Task: estimate the r²SCAN+D3(BJ)-ATM result for Bi<sub>2</sub>STeCl<sub>2</sub> in P3m1, #156.
Answer: lowest zone-centre optic mode frequency (negative when imaginary) 19.32 1/cm, ε<sub>∞</sub> (isotropic average) 7.349 and orientationally averaged refractive index in the long-wavelength limit 2.711